First-principles data

With DFT-HSE06, we obtain for a Mg vacancy defect in SrMg₃SiN₄ in I4₁/a, tetragonal (Wyckoff position 16f (0.02, 0.41, 0.56)) an E(2-/-) - E_VBM of 0.98 eV and an E_CBM - E(2-/-) of 2.78 eV.